Within r2SCAN+rVV10, tetragonal K2Na2PdH4 (space group I4/mmm, #139) is found to have a magnetic moment of 0.00 μB/formula unit.

rhombohedral NaNdSe2 (space group R-3m, #166) was studied in MS1 (remark: other calculations of this phase find no net moment), where its magnetic moment equals 3.0 μB/formula unit.

Hf3SiB4 (space group P-6m2) was studied in r²SCAN, where its magnetic moment equals 0.00 μB/formula unit.

Within r²SCAN, tetragonal ScCo4Sn2Ge4 (space group I-42m, #121) is found to have a magnetic moment of 0.00 μB/formula unit.

tetragonal YNbCo4Sn2 (space group P4/mmm, #123) was studied in r²SCAN, where its magnetic moment equals 4.0 μB/formula unit.

Within GGA-PBE, trigonal LiCoPdF6 (space group P-31c, #163) is found to have a magnetic moment of 0.00 μB/formula unit.

Sr2Si3O8 (space group P21/c) was studied in r²SCAN, where its magnetic moment equals 0.00 μB/formula unit.

orthorhombic CaMgMn4O10 (space group Amm2, #38) was studied in r²SCAN (remark: not the ground state), where its magnetic moment equals 12.0 μB/formula unit.

tetragonal Pt4CoAl5 (space group P4/mmm, #123) was studied in LDA (remark: doubtful: the run may have ended in a false, metastable or unconverged electronic or spin state), where its magnetic moment equals 0.38 μB/formula unit.

rhombohedral V2Mn2Fe11Ge5 (space group R-3m, #166) was studied in GGA-PBE (remark: another spin order may be lower), where its magnetic moment equals 12.10 μB/formula unit.

monoclinic VPtSe4 (space group P2/m, #10) was studied in LAK (remark: another spin order may be lower), where its magnetic moment equals 1.34 μB/formula unit.

Within r2SCAN+U, monoclinic AlWO4 (space group C2/m, #12) is found to have a magnetic moment of 0.00 μB/formula unit.

Within GGA-PBEsol, monoclinic GdCoB2 (space group Cc, #9) (remark: another spin order may be lower) is found to have a magnetic moment of 7.00 μB/formula unit.

monoclinic Rb4ZnO3 (space group Cc, #9) was studied in GGA-PBE, where its magnetic moment equals 0.00 μB/formula unit.

hexagonal NaPd5 (space group P6/mmm, #191) was studied in GGA-PBEsol, where its magnetic moment equals 0.00 μB/formula unit.

Within r²SCAN, Zr5NbN5H2 (space group P63mc) is found to have a magnetic moment of 0.00 μB/formula unit.

monoclinic BaSrRu2Te2O12 (space group C2, #5) was studied in HSE (remark: another spin order may be lower), where its magnetic moment equals 4.00 μB/formula unit.

tetragonal Sr2CoPtN (space group P4/mmm, #123) was studied in r²SCAN, where its magnetic moment equals 0.00 μB/formula unit.

Within r²SCAN, NaCu2O2 (space group Pnma) is found to have a magnetic moment of 0.00 μB/formula unit.

monoclinic BaFeSO (space group P2_1/m, #11) was studied in GGA-PBEsol (remark: doubtful: it relaxed to a cell whose proportions differ from the given one's by over 8%), where its magnetic moment equals 0.00 μB/formula unit.

Within optB88-vdW, Fe3NiB4 (space group Pm) (remark: another spin order may be lower) is found to have a magnetic moment of 2.42 μB/formula unit.

Within r²SCAN, orthorhombic Sr2YO3 (space group Immm, #71) is found to have a magnetic moment of 0.00 μB/formula unit.

monoclinic PbTi(AsO4)2 (space group C2/m, #12) was studied in r²SCAN, where its magnetic moment equals 0.00 μB/formula unit.

RhNiCu2 (space group Pmm2) was studied in r²SCAN (remark: another spin order may be lower), where its magnetic moment equals 1.48 μB/formula unit.

Within GGA-PBE, tetragonal MnCr2O4 (manganese(II) chromite) (space group I4_1md, #109) is found to have a magnetic moment of 0.00 μB/formula unit.

tetragonal Ge2N (space group I-4, #82) was studied in r²SCAN, where its magnetic moment equals 0.00 μB/formula unit.

inverse trirutile Cr2WO6 (space group P42/mnm) was studied in r2SCAN+U+rVV10, where its magnetic moment equals 0.00 μB/formula unit.

hexagonal BaMn(CO3)2 (barium manganese carbonate) (space group P6_3/m, #176) was studied in r2SCAN+rVV10, where its magnetic moment equals 0.00 μB/formula unit.

tetragonal ScPtCo2 (space group P4/mmm, #123) was studied in GGA-PBEsol (remark: doubtful: it relaxed to a cell whose proportions differ from the given one's by over 8%; another spin order may be lower), where its magnetic moment equals 2.65 μB/formula unit.

Within r2SCAN+U+rVV10, orthorhombic CaV2O5 (space group Pmmn, #59) is found to have a magnetic moment of 0.00 μB/formula unit.

Within GGA-PBE, hexagonal Hf3Co3GeSi2 (space group P-62m, #189) (remark: doubtful; another spin order may be lower) is found to have a magnetic moment of 0.69 μB/formula unit.

Within GGA-PBEsol, MnCoNi4 (space group Pmmm) is found to have a magnetic moment of 5.66 μB/formula unit.